Task: estimate the HSE06 result for Rb2Se2O7 (C2/c).
Answer: calculated bandgap 5.37 eV

Task: estimate the r2SCAN result for Ir5RhW2 (Amm2).
Answer: partial DOS of W 5d states at EF per eV and W atom 0.50, partial DOS of Rh 4d states at EF per eV and Rh atom 0.62 and partial DOS of Ir 5d states at EF per eV and Ir atom 0.49